First-principles data

r2SCAN+rVV10 and r2SCAN gives YSbS3 (space group P2_1/m, monoclinic) a Fröhlich coupling constant α for electrons of 1.52, a polaron binding energy for electrons of 51 meV, a hole Fröhlich parameter αh of 1.27, a polaronic binding energy of a hole of 42 meV, a polaron-renormalised hole mass of 0.91 m0 and an effective LO phonon energy ħω_LO of 32 meV.
DFT (r2SCAN) gives Ba2Sr(PO4)2 (space group R-3m, rhombohedral) a Fröhlich coupling constant α for electrons of 7.18, a hole Fröhlich parameter αh of 12.2 and an effective LO phonon energy ħω_LO of 30 meV.
DFT (r2SCAN) predicts that Tb3CuSnS7 (space group P6_3, hexagonal) has a Fröhlich coupling constant α for electrons of 1.40, a polaron binding energy for electrons of 46 meV, a polaronic electron mass of 0.97 m0, a hole Fröhlich parameter αh of 1.56, a polaronic binding energy of a hole of 51 meV and a polaron-renormalised hole mass of 1.3 m0.
DFT (r2SCAN) predicts that WSb2O6 (space group P-1, triclinic) has a Fröhlich coupling constant α for electrons of 2.65, a polaron binding energy for electrons of 159 meV, a polaronic electron mass of 1.8 m0, a hole Fröhlich parameter αh of 3.50, a polaronic binding energy of a hole of 216 meV and an effective LO phonon energy ħω_LO of 58 meV.
DFT (r2SCAN) predicts that Cu2InAlSe2S2 (space group C2) has a Fröhlich coupling constant α for electrons of 0.258, a polaron binding energy for electrons of 8.7 meV, a polaronic electron mass of 0.16 m0, a hole Fröhlich parameter αh of 0.711, a polaronic binding energy of a hole of 24 meV and an effective LO phonon energy ħω_LO of 34 meV.
DFT (r2SCAN) predicts that KTlO (space group C2/m, monoclinic) has a Fröhlich coupling constant α for electrons of 1.33, a polaron binding energy for electrons of 55 meV, a polaronic electron mass of 0.53 m0, a hole Fröhlich parameter αh of 2.70, a polaronic binding energy of a hole of 113 meV and a polaron-renormalised hole mass of 2.9 m0.
DFT (r2SCAN) predicts that orthorhombic dicalcium stannide has a Fröhlich coupling constant α for electrons of 0.436, a polaron binding energy for electrons of 8.7 meV, a polaronic electron mass of 0.28 m0, a hole Fröhlich parameter αh of 0.526, a polaronic binding energy of a hole of 11 meV and a polaron-renormalised hole mass of 0.38 m0.
DFT (r2SCAN) predicts that Cd5OS4 (space group I-4m2, tetragonal) has a Fröhlich coupling constant α for electrons of 0.525, a polaron binding energy for electrons of 21 meV, a polaronic electron mass of 0.16 m0 and an effective LO phonon energy ħω_LO of 39 meV.
DFT (r2SCAN) gives Mg2ZnO3 (space group P-3m1, trigonal) a Fröhlich coupling constant α for electrons of 1.69, a polaron binding energy for electrons of 133 meV, a polaronic electron mass of 0.47 m0, a hole Fröhlich parameter αh of 4.23, a polaron-renormalised hole mass of 8.3 m0 and an effective LO phonon energy ħω_LO of 77 meV.
DFT (r2SCAN) predicts that Ca4Hf4O11 (space group Pm, monoclinic) has a Fröhlich coupling constant α for electrons of 2.41, a polaron binding energy for electrons of 161 meV, a polaronic electron mass of 1.5 m0, a hole Fröhlich parameter αh of 1.95, a polaronic binding energy of a hole of 131 meV and a polaron-renormalised hole mass of 0.93 m0.
DFT (r2SCAN) gives KCaBe2(BO3)2F (space group P-31c) a Fröhlich coupling constant α for electrons of 2.75, a polaron binding energy for electrons of 204 meV, a polaronic electron mass of 1.0 m0, a hole Fröhlich parameter αh of 8.05 and an effective LO phonon energy ħω_LO of 71 meV.
DFT (r2SCAN) gives Zn2GeSiAs4 (space group I-4, tetragonal) a Fröhlich coupling constant α for electrons of 0.085, a polaron binding energy for electrons of 2.9 meV, a polaronic electron mass of 0.18 m0, a hole Fröhlich parameter αh of 0.106, a polaronic binding energy of a hole of 3.6 meV and an effective LO phonon energy ħω_LO of 34 meV.
r2SCAN+rVV10 and r2SCAN predicts that CdSe (space group R3m) has a Fröhlich coupling constant α for electrons of 0.375, a polaron binding energy for electrons of 9.6 meV, a polaronic electron mass of 0.10 m0, a hole Fröhlich parameter αh of 0.988, a polaronic binding energy of a hole of 26 meV and an effective LO phonon energy ħω_LO of 26 meV.
DFT (r2SCAN) predicts that PrBi2O4Br (space group P4/mmm, tetragonal) has a Fröhlich coupling constant α for electrons of 1.53, a polaron binding energy for electrons of 64 meV, a polaronic electron mass of 0.37 m0, a hole Fröhlich parameter αh of 3.13, a polaronic binding energy of a hole of 136 meV and an effective LO phonon energy ħω_LO of 42 meV.
DFT (r2SCAN) predicts that bismuth pyrotitanate (space group C2/m, monoclinic) has a Fröhlich coupling constant α for electrons of 2.68, a polaron binding energy for electrons of 168 meV, a polaronic electron mass of 2.1 m0, a hole Fröhlich parameter αh of 3.67, a polaronic binding energy of a hole of 232 meV and an effective LO phonon energy ħω_LO of 60 meV.
r2SCAN+rVV10 and r2SCAN gives thallium arsenic selenide (space group R3m, rhombohedral) a Fröhlich coupling constant α for electrons of 0.975, a polaron binding energy for electrons of 13 meV, a polaronic electron mass of 0.36 m0, a hole Fröhlich parameter αh of 1.25, a polaronic binding energy of a hole of 16 meV and a polaron-renormalised hole mass of 0.62 m0.